Calculated properties

- MnPu<sub>2</sub>N<sub>2</sub>Te<sub>2</sub> [C2/m, monoclinic]: DFT (r2SCAN) 3d-projected electron count per Mn site in the occupied bands 5.3, DOS-weighted average of E − E<sub>F</sub> over occupied Mn 3d states -3.44 eV, 6d-projected electron count per Pu site in the occupied bands 2.0, DOS-weighted average of E − E<sub>F</sub> over occupied Pu 6d states -3.85 eV, 5f-projected electron count per Pu site in the occupied bands 5.1, DOS-weighted average of E − E<sub>F</sub> over occupied Pu 5f states -1.38 eV
- HfZrNi<sub>2</sub>Ge<sub>4</sub> [P4mm, tetragonal]: DFT (r2SCAN) magnetization M 0.1 μB/atom
- CsSmS<sub>2</sub> [R-3m, rhombohedral]: r2SCAN+rVV10 (remark: 4f levels left out) energy above the convex hull 0.0 meV per atom, density 4.82 g cm⁻³
- NbIr<sub>8</sub> [I4/mmm, tetragonal]: DFT (r2SCAN) unscreened Drude plasma energy 5.62 eV, minimum unscreened ħω_p over polarizations 5.30 eV, position of the lowest plasmon resonance 13.78 eV, localized surface plasmon resonance quality factor −ε<sub>1</sub>/ε<sub>2</sub> at 633 nm 0.19, total solar absorptance of an opaque surface 27 %, T<sub>lum</sub> (film thickness 10 nm) 10 %
- VPt<sub>5</sub> [Cmmm, orthorhombic]: DFT (r2SCAN) V atomic magnetic moment μ(V) 1.42 μ_B
- Sr<sub>2</sub>PtAl [R3m, rhombohedral]: r2SCAN+rVV10 (remark: metallic, and in good metals electrons carry most of the heat) B/G 4.14, longitudinal sound velocity 2.76 km s⁻¹, v<sub>t</sub> 1.18 km s⁻¹, mean sound speed 1.34 km s⁻¹, Debye temperature θ<sub>D</sub> 123 K, minimum lattice contribution to the thermal conductivity 0.27 W/mK
- Li4NbO5 [P-1]: DFT (r2SCAN) density 3.59 g cm⁻³
- Ba<sub>2</sub>Sn<sub>3</sub>O<sub>8</sub> [C2/m, monoclinic]: r2SCAN with HSE06 band edges p-type pinning energy E<sub>pin</sub>(p) − E<sub>VBM</sub> 0.96 eV, n-type pinning energy below the conduction band minimum -0.49 eV